Calculated properties

Within DFT-r2SCAN, Ag6ZnAl5 (C2/m) is found to have a reflectance at 450 nm of 73 %, a reflectance at 550 nm of 71 %, a reflectance at 633 nm of 69 % and a reflectance at 650 nm of 69 %.
Within PBEsol+SOC, WPdSi₂ (P4/mmm) is found to have an electronic DOS in a window of about ±0.2 eV centered on the Fermi energy of 0.488 states/eV per atom and a mean Fermi velocity ⟨vF⟩ of 3.961 10⁵ m/s.
S_P in CaAgP (P6̄2m) (Wyckoff position 2d (1/3, 2/3, 0.5), most favorable growth conditions for the defect) was studied in r2SCAN with HSE06 band edges, where its defect formation energy E^f for a mid-gap Fermi level equals 1.52 eV.
Ca₂LaN (P4/nmm) was studied in r2SCAN+rVV10, where its density of states at the Fermi level equals 0.58 per eV per atom.
Mg2Zn2S3Te (Amm2) (-3.6% uniaxial strain along [010], other dimensions held) was studied in DFT-PBEsol, where its softest optical mode frequency at q = 0 (negative if unstable) equals 38.86 cm-1.
BiFe₂OsO₈ (Cmmm) was studied in r2SCAN+U, where its electric field gradient (EFG) Vzz at bismuth nuclei equals 36.8 ×10²¹ V/m², its Bi-site field-gradient asymmetry parameter equals 0.64, its unsigned quadrupole coupling constant (QCC) of Bi equals 375 MHz, its max. NQR freq. (Bi) equals 60.4 MHz, its electric field gradient (EFG) Vzz at iron nuclei equals 2.86 ×10²¹ V/m² and its Fe-site field-gradient asymmetry parameter equals 0.21.
Within rVV10, InPbTe (R3̄m) is found to have a calculated E_gap of 0.0 eV.
Within DFT-HSE06, V_Ga–Zn_Ga in InGaZnO₄ (P2/m) (modeled as an ordered alloy) (remark: the host may rearrange around Zn_Ga–v_Ga(-1); the host may rearrange around v_Ga(0); v_Ga can rearrange into a lower defect) is found to have an E_bind ((Zn_Ga-V_Ga)¹⁻ formed from Zn_Ga¹⁻ + V_Ga⁰, energy released on pairing) of 0.19 eV.